Q: What does r2SCAN give for the (112) face of CrMnPt$_6$ in P4/mmm?
A: The surface energy γ is 1.8 J/m2.

Task: estimate the PBEsol result for the (110) face of Sr$_2$Ca$_2$In$_2$N in I4$_1$/amd (5.5 Å film).
Answer: surface energy γ 0.8 J/m2

Q: What does PBEsol give for the (101) face of rutile VO$_2$ in P4$_2$/mnm (9.5 Å film)?
A: The surface energy γ is 1.0 J/m2.

Q: What does r2SCAN give for the (10$\bar{1}$7) face of Sr$_3$Sc$_4$O$_9$ in R3?
A: The surface energy γ is 1.2 J/m2.